Calculated properties

Task: estimate the band alignment (HSE06, as a correction to r2SCAN) result for a (110) slab of inverse trirutile WCr2O6.
Answer: barrier height for electron injection from GaAs (HSE06) -1.20 eV, HSE06 hole injection barrier from GaAs 2.67 eV and HSE06 limiting barrier height from GaAs at the most stable surface -1.20 eV